Sc5TiN6 (#12) by RPBE -> adsorption energy of N by RPBE 0.79 eV
NbO (#221), (100) slab by RPBE -> adsorption energy of N by RPBE -1.60 eV
MoFeSi (#63), (130) slab by RPBE -> adsorption energy of N by RPBE -0.96 eV